* Ir2RuW3 in P4/mmm: r2SCAN unit cell volume 89.03 Å³, number of atoms in the cell 6
* GaIn5Rh3Te in Fmm2: r2SCAN cell volume V 1626 Å³, number of atoms in the cell 80
* Ni15Sn4Zr in P4/mmm: r2SCAN unit cell volume 251.8 Å³, number of formula units Z 1, volume per atom 12.59 Å³
* InNb3(PO4)6 in R3: r2SCAN volume of the unit cell (hexagonal axes, Z = 3) 1464 Å³, volume per atom 14.35 Å³
* N5Nb2Ta2Ti in R-3m: vdW-DF-cx unit-cell volume (hexagonal axes, 30 atoms) 313.3 Å³, volume per atom 10.44 Å³
* SrSn4Se2S3 in Imm2: HISS+SOC unit cell volume (20 atoms) 528.4 Å³, volume per atom 26.42 Å³
* HfSiC2 in P3m1: PET-OMat-S (machine-learned potential) cell volume V 53.35 Å³, number of atoms in the cell 4
* CoCu3Ni4 in P2/m: HISS (remark: doubtful) cell volume V 95.95 Å³, number of atoms in the cell 8